First-principles data

[r2SCAN+rVV10] C6H14ClEuN10O7 (space group P-1, No. 2): formation energy = -0.6 eV per atom
[HSEsol] NbRhGe (space group F-43m, No. 216): calculated band gap = 1.3 eV